Computed values

Task: estimate the a thermal average over PBEsol's bands (fitted to HSE06's, with spin-orbit coupling) result for HfS2 (space group P-3m1) (carriers: holes).
Answer: holes' conductivity mass on HSE06's bands 0.615 mₑ